Computed values

LiNbO3 (Amm2); GGA-PBEsol; unit cell volume 122.7 Å³; number of atoms in the cell 10
CaSnWO6 (P312); HSE; volume of the conventional unit cell (9 atoms) 121.3 Å³; volume per atom 13.48 Å³
MgZrNi4 (F-43m); GGA-PBEsol; unit-cell volume (Z = 4) 311.0 Å³
Y3FeGe3 (C2/m); r²SCAN; volume of the conventional unit cell (28 atoms) 591.1 Å³
KAgGeF6 (P321); HSE; unit cell volume (27 atoms) 465.2 Å³
ScIn4Al3N8 (Pm); PET-OMAD-S+D3(BJ) (machine-learned potential); conventional cell volume 209.8 Å³; number of formula units Z 1
BSb (F-43m); r2SCANh; volume of the unit cell (Z = 4) 143.4 Å³
Ba2SrLa4O9 (R3); MACE-MPA-0 (machine-learned potential); volume of the unit cell (hexagonal axes, 48 atoms) 941.3 Å³
ThIr3B2 (P6/mmm); PET-MAD-S 1.6 (machine-learned potential); volume of the conventional unit cell (Z = 1) 83.65 Å³; volume per atom 13.94 Å³
C22H14N2 (P21/c); PET-MAD-S 1.6+D3(BJ) (machine-learned potential); cell volume 694.5 Å³; number of atoms in the cell 76
AgInSe2O8 (C2/m); HSE; cell volume 374.4 Å³; number of formula units Z 2
HgSnSe (Cmme); DFT-LDA; volume of the conventional unit cell 291.2 Å³; number of formula units Z 4
In3GaSe3S3 (P1); GGA-PBE; volume of the unit cell (10 atoms) 238.2 Å³
V5Pd (Cmmm); GGA-PBEsol; cell volume V 157.9 Å³; number of atoms in the cell 12; volume per atom 13.16 Å³
AuSi6F5 (Cmcm); r2SCAN+D3(BJ); volume of the conventional unit cell 1068 Å³; number of formula units Z 4
SrLa2Se2F4 (I4/mmm); SevenNet-0+D3(BJ) (machine-learned potential); volume of the unit cell 339.2 Å³; number of formula units Z 2; volume per atom 18.84 Å³
Ba2SSe (R-3m); r²SCAN; unit cell volume (hexagonal axes) 418.1 Å³; number of formula units Z 3; volume per atom 34.85 Å³
zircon-type LuPO4 (I41/amd); r2SCAN+rVV10; cell volume (Z = 4) 272.5 Å³
BaCdBi2 (I4/mmm); r²SCAN; unit-cell volume 549.9 Å³; number of formula units Z 4
Li2MnWO6 (R3); r2SCAN+U; unit cell volume (hexagonal axes) 283.5 Å³; number of formula units Z 3; volume per atom 9.450 Å³
CsRbBrCl (F-43m); r2SCAN+rVV10; unit-cell volume 549.0 Å³; number of atoms in the cell 16; volume per atom 34.31 Å³
Zr6SiTe2 (P-62m); r²SCAN; volume of the unit cell (9 atoms) 194.0 Å³
Zn2TiPbO6 (R3); r²SCAN; volume of the unit cell (hexagonal axes) 336.5 Å³; number of atoms in the cell 30
KO3Br (R3m); r2SCAN+D3(BJ); unit cell volume (hexagonal axes, 15 atoms) 246.1 Å³